r2SCAN + spin-orbit coupling run on orthorhombic Ag3LiO2 (Ibam, #72) (remark: The undoped crystal's own electrons and holes change the coefficient by 10 μV/K or more up to 10¹⁸ per cm³ at 900 K, and the second set's often at heavier doping and lower temperature too. Those values hang on the gap, and on giving electrons and holes the same relaxation time. r2SCAN usually makes a gap too narrow. HSE06 gives these bands a gap of 1.83 eV) finished: σ/τ (undoped, 600 K) = 0.00028 ×10¹⁸ per Ω m s, σ/τ (undoped, 900 K) = 0.014 ×10¹⁸ per Ω m s
r2SCAN+U run on Mn4Nb2O9 (P-3c1) finished: in-plane (ab) hole effective mass = 5.5 m_0, hole effective mass along the c axis = 47 m_0
PET-OMat-S (machine-learned potential) run on orthorhombic KRb4I5 (Immm, #71), neutral point defect v_I (site 3 of 3), 30-site supercell, all Δμ = 0 relative to the elemental phases finished: ΔE_f = 3.26 eV
DFT-r2SCAN run on trigonal Zn2Au2CaBa (P-3m1, #164) finished: ratio of absorption cross-section to particle volume for a small sphere suspended in water at wavelengths of 400 to 700 nm = 23 μm²/μm³, ratio of absorption cross-section to particle volume for a small sphere suspended in water at wavelengths of 700 to 1350 nm = 6.4 μm²/μm³
r2SCAN+rVV10 run on monoclinic C6H8ClNO3 (P2_1/c, #14) finished: energy above the hull (EAH) = 169 meV/atom, E_coh = 4.69 eV per atom, mass per unit volume = 1.56 g cm⁻³
DFT-r2SCAN run on monoclinic Ga4Ni2Y3 (C2/m, #12) finished: principal EFG component V_zz at the Ni site = 6.74 ×10²¹ V/m², EFG asymmetry parameter η at the Ni site = 0.16, magnitude of e²qQ/h at the Ni site = 26.4 MHz, position of the highest-frequency peak in the nickel NQR spectrum = 13.3 MHz
r2SCAN+rVV10 run on rhombohedral Ba2N (dibarium nitride) (R-3m, #166) finished: energy above the hull (EAH) = 0.0 meV/atom, E_coh = 3.72 eV per atom, mass per unit volume = 4.61 g cm⁻³
r2SCAN+D3(BJ)-ATM run on Fr2AgGaF6 (Fm-3m) finished: calculated minimum direct energy gap = 3.345 eV
r2SCAN+U run on orthorhombic NiMg3O4 (Cmmm, #65) finished: mean on-site interatomic force constant (IFC) for Mg = 191 N/m, mean on-site interatomic force constant (IFC) for Ni = 205 N/m, mean on-site interatomic force constant (IFC) for O = 197 N/m
r2SCAN + spin-orbit coupling run on C7H6CdN4S2 (P21/c) finished: E_g (r2SCAN+SOC) = 2.77 eV
DFT-PBEsol run on tetragonal Al2Os2LuB (P4/mmm, #123) finished: elastic tensor component C44 = 58.32 GPa, Poisson's ratio (Voigt–Reuss–Hill average) = 0.267, polycrystalline longitudinal sound velocity = 5.227 km s⁻¹, v_t (polycrystal) = 2.946 km s⁻¹, elastic Debye temperature θ_D = 391.7 K
BEEF-vdW run on tetragonal NiTi7 (I4/mmm, #139) finished: density of states within about 0.2 eV of the Fermi energy = 1.777 states/eV per atom